When Rh2InSn2 [P-3m1] is calculated with r2SCAN, the volume of the conventional unit cell is 96.85 Å³ and the number of atoms in the cell is 5.
When MoW2Rh5 [Amm2] is calculated with PBEsol, the volume of the conventional unit cell is 225.7 Å³ and the number of formula units Z is 2.
When In4NP3 [P3m1] is calculated with MACE-MPA-0 (machine-learned potential), the volume of the conventional unit cell is 189.8 Å³ and the number of formula units Z is 1.
We ran rVV10 on MgPd2In [Fm-3m] and found that its volume of the conventional unit cell (Z = 4) is 277.8 Å³ and its volume per atom is 17.36 Å³.